First-principles data

r²SCAN run on L21 HfInPd2 finished: mass density = 11.99 g/cm³, energy above the lowest-energy combination of other phases = -26 meV/atom, cohesive energy (E_coh) = 4.97 eV/atom, density of states at the Fermi level = 0.55 per eV per atom
r²SCAN run on monoclinic Li5S5U (C2/m, no. 12) finished: mass density = 3.26 g/cm³, energy above the lowest-energy combination of other phases = 29 meV/atom, cohesive energy (E_coh) = 4.10 eV/atom
r2SCAN+rVV10 run on amorphous Si24.9Al6.1Ca5O64 (remark: a learned potential made the glass) finished: ρ = 2.49 g/cm³
r²SCAN run on hexagonal AuGePr (P63mc, no. 186) finished: mass density = 9.79 g/cm³, energy above the lowest-energy combination of other phases = -43 meV/atom, density of states at the Fermi level = 0.28 per eV per atom
r²SCAN run on tetragonal Pd5SeTi (P4/mmm, no. 123) finished: mass density = 9.67 g/cm³, energy above the lowest-energy combination of other phases = 62 meV/atom, cohesive energy (E_coh) = 4.42 eV/atom, density of states at the Fermi level = 0.52 per eV per atom
r²SCAN run on orthorhombic Cd4Sn2Sr (Cmmm, no. 65) finished: mass density = 6.99 g/cm³, energy above the lowest-energy combination of other phases = 35 meV/atom, cohesive energy (E_coh) = 2.05 eV/atom, density of states at the Fermi level = 0.25 per eV per atom
r2SCAN+rVV10 run on monoclinic AsO3Y (C2/c, no. 15) finished: mass density = 5.12 g/cm³, energy above the lowest-energy combination of other phases = 16 meV/atom, cohesive energy (E_coh) = 5.89 eV/atom
r²SCAN run on Nb2InC MAX phase (P63/mmc) finished: mass density = 8.21 g/cm³, energy above the lowest-energy combination of other phases = -48 meV/atom, cohesive energy (E_coh) = 6.24 eV/atom, density of states at the Fermi level = 0.42 per eV per atom [experiment: density 8.3 g/cm³]
r²SCAN run on amorphous B26Co62Si12 (remark: a learned potential made the glass) finished: ρ = 7.56 g/cm³
r2SCAN+rVV10 run on amorphous As17Sb24Se51Te8 (remark: a learned potential made the glass) finished: ρ = 5.03 g/cm³
r²SCAN run on hexagonal Ag4BaCa (P6/mmm, no. 191) finished: mass density = 6.38 g/cm³, energy above the lowest-energy combination of other phases = -1 meV/atom, cohesive energy (E_coh) = 2.88 eV/atom, density of states at the Fermi level = 0.31 per eV per atom
r²SCAN run on tetragonal B4GaN5 (I-4m2, no. 119) finished: mass density = 4.46 g/cm³, energy above the lowest-energy combination of other phases = 259 meV/atom, cohesive energy (E_coh) = 6.13 eV/atom